Computed values

Pb4HgS5 (I-4m2) by MACE-MPA-0 (machine-learned potential) -> volume of the unit cell (Z = 2) 695.0 Å³
scandium indium yttrium nitride (Sc2InYN4) (Cmmm) by r2SCAN -> conventional cell volume (Z = 2) 201.8 Å³, volume per atom 12.61 Å³
MnCdSeTe (P3m1) by revTPSS -> unit cell volume 94.68 Å³, number of formula units Z 1, volume per atom 23.67 Å³
ZrSi3O8 (P2/m) by MACE-MPA-0 (machine-learned potential) -> unit cell volume (12 atoms) 110.7 Å³, volume per atom 9.225 Å³
tantalum niobium silicide (Ta2NbSi6) (C222) by PBEsol -> cell volume (18 atoms) 258.1 Å³
Ba4Cu2O7 (P21/c) by r2SCAN -> cell volume 417.0 Å³, number of atoms in the cell 26, volume per atom 16.04 Å³
IrPdGe (P4/nmm) by rSCAN -> unit cell volume 94.42 Å³, number of formula units Z 2
silver nickel cobalt fluoride (AgNi2CoF8) (Cmmm) by r²SCAN+U -> cell volume 289.9 Å³, number of atoms in the cell 24
VNO2F6 (Cmmm) by HSE06+D3 -> cell volume 260.6 Å³, number of atoms in the cell 20, volume per atom 13.03 Å³
caesium platinide (P-3m1) by r2SCAN -> volume of the unit cell (Z = 1) 138.0 Å³
SrHfPdAs2 (I-4m2) by vdW-DF2 -> unit cell volume 250.4 Å³, number of atoms in the cell 10
defect stannite zinc selenogallate (I-42m) by r²SCAN+rVV10 -> unit cell volume (Z = 2) 329.8 Å³